r²SCAN gives intermetallic Ba2Sr2Zn3 [R-3m] a real dielectric function ε_1(633 nm) of -4.0 and an imaginary part of the dielectric function at 633 nm of 9.5.

optB86b-vdW predicts that W substituting for Pd in δ-Pd2Al3 [P-3m1] (1 in 18) has a density of states within about 0.4 eV of the Fermi energy of 0.326 states/eV per atom.

HSE06 gives a H interstitial in brannerite-type zinc metavanadate [C2/m] a ZPL position for hole capture by a center of charge 0 of 2.14 eV, a relaxation energy for hole capture in charge state 0 of 0.89 eV, a luminescence peak if a centre of charge 0 captures a hole radiatively of 1.25 eV and an emission FWHM at 300 K for hole capture in charge state 0 of 0.68 eV.

r²SCAN gives the thallium barium oxide TlBaO3 [Imma] a magnetic moment of 0.00 μB per atom.

r²SCAN gives Y8Ge3AsS4 [R-3m] a ΔH_f of -1.81 eV per atom.

r2SCAN+rVV10 gives K2AgPSe4 [Fddd] an energy above the convex hull of 22 meV/atom, an E_coh of 3.16 eV per atom and a D_calc of 3.86 g/cm³.

PBEsol gives the zirconium niobium aluminum carbide ZrNbAlC [P-3m1] an atomic volume of 15.6 Å3/atom.

PBEsol predicts that Mo3GeSi5 [I4mm] (+2% biaxial strain in the (110) plane, other dimensions held) has a density of states within about 0.2 eV of the Fermi energy of 0.114 states/eV per atom, an elastic strain energy of 17.72 meV/atom and an average of the two in-plane principal stresses (tension taken as positive) of 10.01 GPa.

r²SCAN gives intermetallic Y2PtAgGa4 [Amm2] a plasma energy of 3.33 eV, a Fermi velocity v_F (rms) of 5.39 ×10⁵ m/s, an interconnect figure of merit ρλ of 26.1 ×10⁻¹⁶ Ω m², a smallest principal plasma frequency of 2.70 eV, a largest principal plasma frequency of 3.70 eV and a ρλ product along the best axis of 20.8 ×10⁻¹⁶ Ω m².

PBE0 predicts that a defect pair of an Ag dopant on a Zn site and a N dopant on an O site in zincite (zinc(II) oxide) (remark: at or just beyond a band edge in HSE06) has a (1-/2-) CTL above the VBM of 3.11 eV and a (1-/2-) CTL below the CBM of 0.10 eV.

r²SCAN predicts that Na4NpO4(OH)3·2H2O [P-1] has an electronic dielectric constant of 2.55, a lattice contribution to the static dielectric constant of 3.04, a refraction index of 1.60, a Δn of 0.050, a sub-gap reflectivity R of 0.053 and a high-frequency polarizability α_∞ of 18.7 Å³ per formula unit.

r2SCAN+rVV10 predicts that Tl3Ce2CrSe6 [C2/m] has an atomic volume of 28.2 Å3/atom.

r²SCAN predicts that SrLa2Ir [R-3m] has a net spin magnetic moment including spin–orbit interaction of 0.11 μB per formula unit.

As measured, CsBa2SnS4Cl (α, monoclinic) has a band gap of 2.6 eV. mTASK predicts that CsBa2SnS4Cl [P21/c] (r2SCAN+rVV10 optimized structure) has a calculated bandgap of 3.93 eV.

PBE0 gives Ca on Hf's site next to Sr on Hf's site in monoclinic HfO2 [P21/c] (remark: the host may rearrange around Ca_Hf–Sr_Hf(0); the host may rearrange around Ca_Hf–Sr_Hf(-1)) a (0/1-) CTL above the VBM of 1.18 eV.

r²SCAN predicts that Ti4C3Sb [P63/mmc] has an interband imaginary permittivity ε″ at 3 eV of 16 and an interband imaginary permittivity ε″ at 5 eV of 10.